DFT results

Formula & Symmetry & System & Functional & Result \\
\hline
Ta2NbAsP2 & Amm2, orthorhombic & (010) surface plane, 5.0 Å thick film & r2SCAN meta-GGA & mean distance to the nearest neighbour 2.517 Å; distance between the film's outermost nuclei 3.953 Å; shortest distance between two atoms 2.462 Å \\
Sr2Al3Ge & R-3m, rhombohedral & same cell size and shape as Sr2Al3Sn & r2SCAN meta-GGA & mean distance to the nearest neighbour 3.098 Å; mean distance from the Ge site to its 6 nearest neighbours 3.045 Å \\